Simulation summary

At the r2SCAN level, Hf2Nb2Pd (I4/mmm) shows an unscreened Drude plasma frequency ħω_p of 4.80 eV, a minimum unscreened plasma energy over polarizations of 3.65 eV, a first (lowest) plasmon energy of 12.36 eV, a localised surface plasmon Q factor (−ε1/ε2) for 633 nm light of 0.14, a fraction of incident sunlight absorbed by an opaque specimen of 36 % and a VLT (10 nm film) of 19 %.
At the r2SCAN level, Fe3Rh2Ir3 (Pmmm) shows an occupation n_3d per Fe atom of 6.5, an iron 3d band centre (filled states only, Fermi level at zero) of -3.54 eV, an occupation n_4d per Rh atom of 8.3, a rhodium 4d band centre (filled states only, Fermi level at zero) of -3.09 eV, an occupation n_5d per Ir atom of 8.0 and an iridium 5d band centre (filled states only, Fermi level at zero) of -3.38 eV.
At the r²SCAN with spin–orbit coupling level, hole-type charge carriers in CuAlGeSe4 (I-4) (remark: The undoped crystal's own electrons and holes change the coefficient by 10 μV/K or more up to 10¹⁸ per cm³ at 900 K, and the second set's often at heavier doping and lower temperature too. Those values hang on the gap, and on giving electrons and holes the same relaxation time. r2SCAN usually makes a gap too narrow. HSE06 gives these bands a gap of 1.95 eV) shows a thermoelectric power (TEP) at 900 K with doping of 1e+18 per cubic centimetre of 763 uV/K, a thermoelectric power (TEP) at 900 K with doping of 1e+19 per cubic centimetre of 600 uV/K, a thermoelectric power (TEP) at 900 K with doping of 1e+20 per cubic centimetre of 403 uV/K and a thermoelectric power (TEP) at 900 K with doping of 1e+21 per cubic centimetre of 211 uV/K.
According to r²SCAN+rVV10, P42/nmc ZrO2(100) on I4/mmm Ba2HfS4(001), fit 2 has a work of separation W_sep of 0.671 J/m2, a minimum interfacial distance of 2.67 Å and an interface dipole potential of 0.453 eV.
At the r2SCAN level, Sc2Zr (C2/m) shows a nearest-neighbour spacing d(Zr–Zr) of 3.10 Å, a nearest-neighbour spacing d(Sc–Sc) of 3.11 Å and a shortest Sc–Zr bond length of 3.14 Å.
At the r²SCAN with spin–orbit coupling level, NH4HCO2 (Pc) shows a valence-band spin splitting of 0.00 meV and an energy separation of the spin-split conduction bands of 0.00 meV.
According to SevenNet-l3i5 (machine-learned potential), TiNbCo4Al2 (Pmm2) (remark: without LO-TO splitting) has a highest-frequency Γ mode without LO–TO splitting of 394 cm^-1.
According to GW (G0W0 from HSE06), HoTa7O19 (P-6c2) (remark: 4f levels left out) has a theoretical bandgap energy of 5.50 eV.